Formula & Symmetry & Case & Method & Remark & Highest zone-center phonon frequency [cm-1] \\
\hline
TaRb$_{2}$FrO$_{4}$ & I$\bar{4}$2m & (001)-plane biaxial strain: -1% & r2SCAN+D3(BJ)-ATM & without LO-TO splitting & 837 \\